Simulation summary

| compound | symmetry | system | method | result |
|---|---|---|---|---|
| Zr8SiC3 | R-3m | at 4 GPa | MGGAC | density of states within about 0.4 eV of the Fermi level 0.485 states/eV per atom |
| tetragonal HfTaGe | I4/mmm | Si substitutional on Ge (SiGe), substitution level 1/10 | DFT (PBEsol) | density of states within about 0.4 eV of the Fermi level 0.464 states/eV per atom |
| monoclinic Ca2MgY3Te3Se3 | Cm | - | r2SCAN meta-GGA | density of states within about 0.4 eV of the Fermi level 0.425 states/eV per atom; highest zone-centre vibration of the computed cell 202.4 cm⁻¹; energy of mixing from CaYTeSe and MgYTeSe in the R3m structure 9.250 meV/atom |
| orthorhombic WP2 | - | - | r²SCAN+rVV10+SOC | density of states within about 0.4 eV of the Fermi level 0.167 states/eV per atom |
| tetragonal ZrGa2Al | I-4m2 | neutral Zr-on-Al antisite (ZrAl), supercell size: 36 atoms | DFT (PBEsol) | density of states within about 0.4 eV of the Fermi level 0.349 states/eV per atom |
| tetragonal Zr2Fe2GeSb | I-42d | non-spin-polarized | LAK | density of states within about 0.4 eV of the Fermi level 1.330 states/eV per atom |
| tetragonal MgPt5As | P4/mmm | - | OFR2 | density of states within about 0.4 eV of the Fermi level 0.430 states/eV per atom |
| ZrTaSeTe3 | P3m1 | neutral Te-on-Ta antisite, 24-atom cell | rev-vdW-DF2 | density of states within about 0.4 eV of the Fermi level 0.448 states/eV per atom |